First-principles data

compound, space group, case, method, remark, result, expt.
sodium hafnium fluoride (Na5Hf2F13), #12, "Mg_Na defect, Wyck. 4i, x/a = 0.16, y/b = 0, z/c = 0.43", r2SCAN with HSE06 band edges, further charges may be stable, emission width at 300 K (hole capture at charge 0) 0.77 eV, -
alpha-trilithium borate, -, -, r2SCAN+D4, -, static dielectric constant 6.6, "static permittivity = 5 (ceramic, approximate value, microwave frequency)"
Yb-Pd-Al compound YbPdAl, #62, -, r²SCAN, -, plasma frequency 3.19 eV; rms Fermi velocity 2.93 ×10⁵ m/s; resistivity times mean free path 15.5 ×10⁻¹⁶ Ω m²; lowest plasma frequency 1.87 eV; highest plasma frequency 4.01 eV; resistivity times mean free path along best axis 9.44 ×10⁻¹⁶ Ω m², -
barium lanthanum manganese sulfide (BaLa2MnS5), #140, -, r2SCAN shifted to the HSE06 gap, -, calculated onset above band gap 0.21 eV; onset of direct absorption at 10 per μm 3.14 eV; direct absorption at 589 nm 0.00 per μm; efficiency of an ideal solar cell 0.5 μm thick by direct absorption 12.2 %, -
Y-Rh-Bi compound Y4Rh3Bi8, #115, -, r2SCAN+rVV10, -, magnetisation 0.025 T; spin polarisation at Fermi level -5 %, -
ordered Cs0.5K0.5InPb, #99, "Sr_K defect, substitution level 1/4", GGA-PBEsol, doubtful, substitution energy -0.56 eV, -
dicobalt phosphide, #139, -, SevenNet-l3i5 (machine-learned potential), -, bulk modulus 195 GPa, -
strontium calcium telluride (SrCa2Te3), #71, "Li_Ca defect, in the growth environment that most promotes this defect", r2SCAN+rVV10 with HSE06 band edges, further charges may be stable, formation energy with Fermi level in mid gap 0.07 eV, -
strontium copper tungstate, #139, -, HSE, -, calculated least direct gap 3.24 eV, -
Ta-Au-Zn compound TaAu3Zn2, #123, -, r²SCAN, -, states at Fermi level with spin-orbit coupling 0.34 per eV per atom, -
SrRh2P4O14, #2, -, r²SCAN, -, isochoric specific heat at 298 K 0.520 J/(g K), -
delafossite copper(I) gallium oxide, -, -, r²SCAN, -, energy above hull 0.0 meV/atom; cohesive energy 4.61 eV/atom; density 6.30 g/cm³, density = 6.034 g/cm³ (X-ray)
hexagonal barium dibromide, #189, free carriers (electrons), HSE06 + spin-orbit coupling, -, highest power factor over relaxation time (300 K) 3.0 ×10¹⁰ W/(m K² s); highest power factor over relaxation time (600 K) 8.5 ×10¹⁰ W/(m K² s); highest power factor over relaxation time (900 K) 15 ×10¹⁰ W/(m K² s), -
orthorhombic vanadium(III) orthophosphate, #63, -, r2SCAN+U, -, isochoric specific heat at 298 K 0.651 J/(g K), -
bismuth manganese selenide (BiMn2Se4), #63, -, r²SCAN, -, states at the Fermi level 0.29 per eV per atom, -
Mg(0001) on top of NaF(001), -, -, r2SCAN+rVV10, this method failed a lab check: a work of adhesion's change between two substrates, work of separation 0.260 J/m²; work of adhesion (at most twice the metal's surface energy) 0.255 J/m²; contact angle 128 degrees, -
Hf-W-Bi compound Hf2W7Bi, #123, (0 0 1) facet, r²SCAN, -, surface energy 0.18 J/m2, -
C8H20Cu4N2O18P4, #2, -, r2SCAN+rVV10, -, volume 9.4 Å³/atom, -
CsVOCl4, C2, -, r2SCAN+rVV10, -, electron mass (at 2° from c) 2.4 m_e; electron mass (along b) 13 m_e, -
Ti-Mo-In compound Ti6MoIn5, #12, -, r²SCAN, -, plasma frequency 1.64 eV; rms Fermi velocity 1.78 ×10⁵ m/s; resistivity times mean free path 35.8 ×10⁻¹⁶ Ω m²; lowest plasma frequency 1.33 eV; highest plasma frequency 1.82 eV; resistivity times mean free path along best axis 31.7 ×10⁻¹⁶ Ω m², -
C6H7O3F, #1, -, r2SCAN+rVV10, -, energy above hull 404 meV/atom; cohesive energy 4.61 eV/atom; density 1.80 g/cm³, -
TiCoPd, C2/m, -, r²SCAN, -, elastic constant (C44) 92.5 GPa; elastic constant (C55) 68.0 GPa; elastic constant (C66) 81.9 GPa; elastic constant (C15) -5.8 GPa; elastic constant (C25) -8.7 GPa; elastic constant (C35) 27.1 GPa, -
dysprosium chromium sulfide (Dy3CrS6), #58, -, r²SCAN, -, formation energy -2.07 eV/atom, -
zirconium rhodium germanide (ZrRhGe), #62, -, r²SCAN, -, resistivity times mean free path along worst axis 24.5 ×10⁻¹⁶ Ω m², -
lithium tetrathioantimonate, #121, 121Sb Mössbauer effect, r²SCAN, -, isomer shift against InSb (Sb) 2.70 mm/s; quadrupole coupling (Sb) -0.08 mm/s; field gradient Vzz (Sb) 0.187 ×10²¹ V/m²; field gradient's asymmetry (Sb) 0.00, -
magnesium manganese oxide (Mg2Mn3O8), #12, -, r2SCAN+U, -, elastic constant (C46) -11.5 GPa, -
Pb3Sn3S2Se4, P-3m1, -, r2SCAN+rVV10, doubtful: it includes the strain energy of another functional's geometry, formation energy -0.58 eV/atom, -
pašavaite (Pb2Pd3Te2), -, -, r²SCAN, -, states at Fermi level with spin-orbit coupling 0.25 per eV per atom, -
F-43m ZnS(110) on Pnma SrCaSn(100), -, -, r2SCAN+rVV10, -, work of separation 0.779 J/m²; shortest distance across 2.70 Å; interface dipole 1.79 eV, -
ordered AlAs0.5P0.5, #115, -, HSE06 + spin-orbit coupling, -, undoped conductivity over relaxation time (900 K) 5.5e-05 ×10¹⁸ per Ω m s, -
sodium manganese germanide (NaMn2Ge2), #139, -, revTPSS, -, formation energy -0.02 eV/atom, -
MgKTeCl, #14, -, DD-r2SCANH with spin-orbit coupling, -, excess of the least direct gap over the band gap by DD-r2SCANH 0.03 eV, -